cubic LiNbIrAl (space group F-43m, cubic)
functional: LDA
lowest zone-center optical phonon frequency (negative if imaginary): 203.1 cm-1

antiperovskite Ti3InN
functional: PBEsol
lowest zone-center optical phonon frequency (negative if imaginary): 170.8 cm-1

rhombohedral NaLi2MoF6 (space group R-3, rhombohedral), uniaxially strained by -3% along [0001]
functional: LC-ωPBE
lowest zone-center optical phonon frequency (negative if imaginary): 115.7 cm-1

cubic KBaSb (space group F-43m, cubic)
functional: PBEsol
lowest zone-center optical phonon frequency (negative if imaginary): 93.66 cm-1
relative permittivity εr (electronic contribution, averaged over directions): 6.262
average κL at 300 K: 2.655 W/m·K
direction-averaged lattice contribution to the thermal conductivity at 300 K with every element isotopically pure: 2.664 W/m·K
direction-averaged n(0): 2.502
signed birefringence (nε − nω): 0.000